Calculated properties

Calculations on FePt3 (Pmmn, #59) with DFT-r2SCAN (remark: metallic, and in good metals electrons carry most of the heat) yield a bulk over shear modulus of 3.62, a longitudinal sound speed of 4.29 km/s, a transverse sound speed of 1.93 km/s, a mean sound speed of 2.17 km/s, a Debye temperature of 264 K and a minimum lattice thermal conductivity of 0.75 W/(m K).
With MACE-MPA-0 (machine-learned potential), we obtain for anatase TiO2 (-1% strain applied along the [100] axis) an energy relative to the unstrained cell of 0.614 meV/atom and a uniaxial stress, positive in tension of -1.641 GPa.
Calculations on Sc4NCl5 (C2/m, #12) with DFT-r2SCAN yield a width of hyperbolic range of 0.43 eV and a mean interband ε2 from 800 to 2500 nm of 7.1.
Calculations on Ni5Pt2 (C2/m, #12) with DFT-r2SCAN yield a log moment slope with log volume of 0.70 and a hydrostatic bulk modulus of 225 GPa.
With DFT-HSE06, we obtain for amorphous Te45Ge29As13Sb13 (remark: a learned potential made the glass) a computed gap without tail states of 1.277 eV.
Calculations on MgGa2Se4 (P-42m, #111) with DFT-PBEsol (remark: doubtful) yield a static permittivity of 10.
Calculations on BaCaIn2Bi4 (Imma, #74) (lattice fixed to that of BaCaMg2Bi4) with vdW-DF2 (remark: doubtful) yield a density of states within about 0.4 eV of the Fermi level of 0.606 states/eV per atom.
Calculations on Mo2Ni6Rh (C2/m, #12) with DFT-r2SCAN yield an interband ε2 (0.5 eV) of 79, an interband ε2 (0.75 eV) of 68, an interband ε2 (1 eV) of 52, an interband ε2 (1.25 eV) of 53, an interband ε2 (1.5 eV) of 58 and an interband ε2 (2 eV) of 53.
With DFT-r2SCAN, we obtain for cubic SrSnO3 (Pm-3m, #221) a highest mode slope of 9.1 cm-1/GPa, a highest mode Gruneisen parameter of 2.17, a least Gruneisen parameter of modes from 50 cm-1 of 0.43 and a bulk modulus of 167 GPa.
With DFT-r2SCAN, we obtain for Mg8PdAu2 (C2/m) a nearest neighbours (Mg–Pd) of 2.69 Å and a nearest neighbours (Mg–Au) of 2.73 Å.
With Boltzmann equation in the hybrid HSE06, we obtain for Ba4Ag2O7 (P21/c) (temperature: 300) a mean lattice thermal conductivity at 300 K by the Boltzmann equation in HSE06 of 1.48 W/(m K), a lattice thermal conductivity in its worst direction at 300 K by the Boltzmann equation in HSE06 of 1.33 W/(m K), a ratio of the best direction's lattice thermal conductivity to the worst's at 300 K by the Boltzmann equation in HSE06 of 1.33, a mean width of the phonons, as a share of their frequency, at 300 K by the Boltzmann equation in HSE06 of 6.51 % and a share of the lattice thermal conductivity that is tunnelling between modes at 300 K by the Boltzmann equation in HSE06 of 23.85 %.
With DFT-r2SCAN, we obtain for Ca3AsIBr2 (P4/mmm, #123) (remark: without LO-TO splitting) a top optical phonon of 209 cm⁻¹.
With DFT-r2SCAN, we obtain for Sr8Cu3In4N5 (Immm) a shear modulus of 29 GPa and a Young's modulus of 74 GPa.
Calculations on Sn8W8O33 (P1, #1) with r²SCAN+U yield a density of 7.33 g/cm³ and an energy above competing phases of 50 meV/atom.
Calculations on the (10-11) surface of 14H-SiC (outermost layer SiC (out of Si3C3), subsurface Si, C (out of SiC), Si (out of SiC), C, Si2C2 (out of Si3C3), Si, SiC, C, Si, C, SiC2 (out of Si2C2) and Si3C3, from the bulk band edges) with DFT-HSE06 yield a surface ionization energy of 6.0 eV. Experimentally, SiC (cubic, F-43m) has a surface ionisation energy of 7 eV (photoemission threshold).
With r²SCAN+rVV10, we obtain for amorphous Si0.91N0.09 (ρ = 2.351 g/cm³) (remark: a learned potential made the glass) a harmonic heat capacity (100 K) of 0.289 J/(g K), a harmonic heat capacity (150 K) of 0.458 J/(g K), a harmonic heat capacity (200 K) of 0.583 J/(g K), a harmonic heat capacity (250 K) of 0.670 J/(g K), a harmonic heat capacity (300 K) of 0.730 J/(g K) and a harmonic heat capacity (400 K) of 0.804 J/(g K).
Calculations on PuSnAsO (R-3m) with r²SCAN+rVV10 yield an energy above hull of 0.0 meV/atom, a cohesive energy of 5.00 eV/atom, a density of 8.52 g/cm³ and a formation energy with spin-orbit coupling of -1.717 eV/atom.
Calculations on Mg2CdZn2S5 (I-4m2) with DFT-r2SCAN yield a field gradient Vzz (Mg) of -0.20 ×10²¹ V/m², a field gradient's asymmetry (Mg) of 0.71, a quadrupole coupling size (Mg) of 0.965 MHz, a highest NQR line (Mg) of 0.268 MHz, a field gradient Vzz (Cd) of -4.12 ×10²¹ V/m² and a field gradient's asymmetry (Cd) of 0.00.
Calculations on Y3FeTe (P2_1/m, #11) with r²SCAN+rVV10 yield a states at the Fermi level per eV per atom of its element (Y 4d) of 0.75, a states at the Fermi level per eV per atom of its element (Fe 3d) of 0.68, a states at the Fermi level per eV per atom of its element (Te 5s) of 0.017 and a states at the Fermi level per eV per atom of its element (Te 5p) of 0.077.
Calculations on Ga3AlSb4 (P-43m, #215) with r²SCAN+rVV10 yield a highest phonon frequency of 324 cm-1, a highest longitudinal phonon frequency at gamma of 324 cm-1, a mean phonon frequency of 161 cm-1, a Debye temperature of the mean phonon frequency of 308 K, a widest phonon gap of 80 cm-1 and a zero point energy of 29.9 meV/atom.
Calculations on ScCuIn2 (Cmcm, #63) with DFT-r2SCAN yield a net moment of 0.0 μB per atom.
With DFT-r2SCAN, we obtain for YIrIn4 (Cmcm) a mean Bader charge (Y) of 1.67 e, a mean Bader charge (Ir) of -1.64 e and a mean Bader charge (In) of -0.01 e.
With DFT-r2SCAN, we obtain for W2Fe3Al2 (R3m, #160) an energy of formation of 0.0 eV per atom.
With DFT-HSE06, we obtain for CdS (P6_3mc, #186) an electronic permittivity of 5.14, a refractive index of 2.27, a birefringence of 0.004, a reflectance below the gap of 0.150 and an electronic polarisability of 6.93 Å³ per formula unit. Experimentally, CdS (hexagonal, P63mc) has a size of the birefringence of 0.023 (at 589 nm). Experimentally, CdS (wurtzite, P63mc) has an electronic permittivity of 5.4 and a refractive index of 2.529.
Calculations on SrSc2S4 (Pnma, #62) with DFT-HSE06 yield an electronic permittivity of 5.99, a refractive index of 2.45, a birefringence of 0.098, a reflectance below the gap of 0.176 and an electronic polarisability of 22.7 Å³ per formula unit.
With DFT-r2SCAN, we obtain for Ta3NbGa2C2 (P3m1, #156) a resistivity times mean free path along worst axis of 34.4 ×10⁻¹⁶ Ω m².
With DFT-r2SCAN, we obtain for Ca2CuSn2 (C2/m, #12) a nearest neighbours (Cu–Sn) of 2.64 Å and a nearest neighbours (Ca–Sn) of 3.21 Å.
With DFT-HSE06, we obtain for RbCuCl3 (C2/c, #15) a computed band gap of 2.8 eV.
With DFT-r2SCAN, we obtain for ScFe2Ga2C (P4/mmm, #123) an energy of formation of -0.2 eV per atom.
With DFT-r2SCAN, we obtain for LaZrF7 (P2_1, #4) an energy above hull of 33 meV/atom, a cohesive energy of 5.97 eV/atom and a density of 3.84 g/cm³.
Calculations on ZrCuAl5 (P4/mmm, #123) with DFT-r2SCAN yield a density of states within about 0.2 eV of the Fermi level of 0.501 states/eV per atom.
With DFT (LDA), we obtain for Be2PdO4 (Cmmm, #65) a hole mass (harmonic mean over directions) of 1.936 m_e.